* CsHoSiS₄ [P2₁2₁2₁]: r2SCAN and r2SCAN+rVV10 refractive index for light polarized along the a axis 2.160, refractive index nb (E ∥ b) 2.120, nc 1.953
* BaSnP₂ [I4̄2d]: r2SCAN+rVV10 shifted to the HSE06 gap calculated absorption onset relative to the band gap 0.47 eV, optical absorption edge at 10 μm⁻¹ (direct transitions only) 2.59 eV, direct-transition absorption coefficient α(589 nm) 1.8 per μm, η_max of an ideal 0.5 μm thick solar cell (direct transitions only) 17.9 %
* Sr₂Pd₄GeBi₃ [P4̄m2]: r2SCAN meta-GGA Sr-4d N(EF) per eV per Sr atom 0.42, Pd-4d N(EF) per eV per Pd atom 0.34, Ge-4s N(EF) per eV per Ge atom 0.12, Ge-4p N(EF) per eV per Ge atom 0.52, Bi-6s N(EF) per eV per Bi atom 0.048, Bi-6p N(EF) per eV per Bi atom 0.61
* Tl₂Pb₂OsO₆ [C2/m]: HSE06 hybrid DFT calculated band gap in one spin channel 1.72 eV
* SrMgB₂O₅ [P2₁/c]: r2SCAN meta-GGA me* 0.50 m_e
* InIrF6 [C2/m]: r2SCAN+rVV10 bulk modulus 54 GPa
* La₃Gd₅O₁₂(011) slab [I2₁2₁2₁], O-terminated, with GdO₂ and 2 La beneath, from the bulk band edges: r2SCAN meta-GGA surface electron affinity χ 0.50 eV
* Mo2Al13 [P-1]: r2SCAN meta-GGA average partial charge on molybdenum by Bader partitioning -2.21 e, average partial charge on aluminum by Bader partitioning 0.34 e
* Sc₂HfN [C2/m]: r2SCAN meta-GGA (remark: the magnetic order is undecided) site magnetic moment (max.) 0.16 μ_B, saturation magnetization 0.00 T, abs(P(EF)) 0.00 %, energy gain of the FM state over the most stable alternative spin configuration 0.0 meV per magnetic atom
* PrSF [P4/nmm]: r2SCAN meta-GGA (remark: 4f levels left out) formation energy relative to the convex hull 0.0 meV/atom, ρ_calc 5.75 g/cm³ [experiment: density 5.68 g/cm³ (tetragonal PbFCl type, 298 K, directly measured, not X-ray)]
* CuInAl [P4/nmm]: r2SCAN meta-GGA minimum Cu–Al interatomic distance 2.51 Å, minimum Cu–In interatomic distance 2.71 Å
* BaNdCuO₂(BO₃) [P4bm]: r2SCAN meta-GGA specific heat capacity at constant volume cV (T = 298 K) 0.388 J/(g K)
* Ca₂LaNi₉ [R3̄m]: r2SCAN + SOC magnetization due to electron spin 0.16 T
* W2MoS6 [P-6m2]: r2SCAN+rVV10 electron DOS effective mass 1.6 m_e, electron effective density of states (Nc) at 300 K 5.3e+19 cm⁻³, energy difference between the first and second conduction bands 0.37 eV, mh* 0.77 m_e, hole density-of-states effective mass 0.74 m_e, effective valence band density of states (300 K) 1.6e+19 cm⁻³
* Sr₂Al₂O₅ [Ima2], interstitial C atom: r2SCAN, against HSE06's band edges position of the defect's donor level below E_CBM 1.85 eV, acceptor transition level relative to the valence band maximum 3.03 eV, min(ET − EV, EC − ET) for the deepest defect level 2.26 eV
* NiTa4Te4 [Pbam]: HSE06 hybrid DFT size of the largest magnetic moment inside any nickel atomic sphere 0.49 μ_B, size of the largest magnetic moment inside any tantalum atomic sphere 0.15 μ_B
* TiNbF₆ [P1̄]: r2SCAN+U calculated band gap Eg 0.79 eV
* BaB₂ [P6₃/mmc]: r2SCAN meta-GGA ρ_calc 3.75 g/cm³, cohesive energy 5.05 eV atom⁻¹, density of states at the Fermi level 0.056 per eV per atom
* BaPbF₆ [R3̄], missing F atom: DD-RSH-CAM (remark: further charges may be stable) (-1/+1) level relative to the valence band maximum 6.09 eV, (-1/+1) level's depth below the conduction band minimum 2.39 eV
* Rb₃PaU₃Te₈ [R3̄m]: r2SCAN+rVV10 electron DOS effective mass 2.7 m_e, electron effective density of states (Nc) at 300 K 1.1e+20 cm⁻³, energy offset of the next same-spin conduction band 0.05 eV, energy offset to the CBM of the other spin channel 0.03 eV, mh* 1.1 m_e, hole density-of-states effective mass 1.4 m_e
* SrMg2S3 [P-3m1], Mg vacancy, in the growth that favours it most: r2SCAN with HSE06 band edges (remark: further charges may be stable) formation energy in the +4 charge state with the Fermi level at the valence band maximum 0.20 eV, formation energy in the +3 charge state with the Fermi level at the valence band maximum 0.40 eV, formation energy in the +2 charge state with the Fermi level at the valence band maximum 0.58 eV, formation energy in the +1 charge state with the Fermi level at the valence band maximum 1.80 eV, formation energy in the 0 charge state with the Fermi level at the valence band maximum 2.41 eV, formation energy in the -1 charge state with the Fermi level at the valence band maximum 3.10 eV
* LaFe₂Ni₃ [P6/mmm]: r2SCAN meta-GGA cell volume per atom 14.9 A^3/atom
* W2(PO4)3 [P21/c]: r2SCAN+U formation energy per atom -2.33 eV atom⁻¹
* BaZn₂Al₂ [I4/mmm]: r2SCAN meta-GGA Im ε_inter at ħω = 0.5 eV 21, Im ε_inter at ħω = 0.75 eV 17, Im ε_inter at ħω = 1 eV 16, Im ε_inter at ħω = 1.25 eV 22, Im ε_inter at ħω = 1.5 eV 24, Im ε_inter at ħω = 2 eV 21
* beta-PaH3 [Pm-3n]: r2SCAN meta-GGA normalized volume derivative of the magnetic moment, (V/M)(dM/dV) 2.07, hydrostatic bulk modulus 102 GPa
* Zn8NiSc15O32 [C2/m]: HSE06 hybrid DFT ρ_calc 4.46 g/cm³, energy above the lowest-energy combination of other phases 43 meV/atom
* tetrataenite (NiFe), applied [001]–[100] shear of +2.4%: HSE06 hybrid DFT (remark: doubtful: it relaxed to a cell whose proportions differ from the given one's by over 8%) frequency of the lowest Γ-point optical mode (negative values denote imaginary frequencies) 217.1 cm⁻¹
* interface of Ba₀.₅Sr₀.₅TiO₃ with PbZr₀.₂₅Hf₀.₇₅O₃ on a (001) PrScO₃ substrate: a dielectric-dependent hybrid + SOC (remark: this method failed a lab check: barrier for electrons) conduction band offset (PbZr₀.₂₅Hf₀.₇₅O₃ relative to Ba₀.₅Sr₀.₅TiO₃) 0.178 eV
* CaCuMg₁₄O₁₆ [Pmmm]: r2SCAN meta-GGA electron DOS effective mass 8.7 m_e, electron effective density of states (Nc) at 300 K 6.5e+20 cm⁻³, energy offset of the next same-spin conduction band 3.07 eV, mh* 3.6 m_e, hole density-of-states effective mass 3.9 m_e, effective valence band density of states (300 K) 1.9e+20 cm⁻³
* Sc₂IrGa₈ [P4/mmm]: r2SCAN meta-GGA unscreened free-carrier plasma energy ħω_p 5.22 eV, smallest principal value of unscreened ħω_p 4.10 eV, lowest plasmon energy ħω_pl 14.97 eV, localized surface plasmon resonance quality factor −ε1/ε2 at 633 nm 0.08, total solar absorptance of an opaque surface 37 %, T_vis of a 10 nm film 16 %
* BaPdTe [F-43m]: DFT (PBEsol) orientationally averaged effective hole mass (harmonic average) 0.184 m_e
* YRuIr2B [P4/mmm]: r2SCAN meta-GGA second-order elastic constant C11 483 GPa, second-order elastic constant C12 112 GPa, second-order elastic constant C13 110 GPa, second-order elastic constant C33 437 GPa, second-order elastic constant C44 113 GPa, second-order elastic constant C66 109 GPa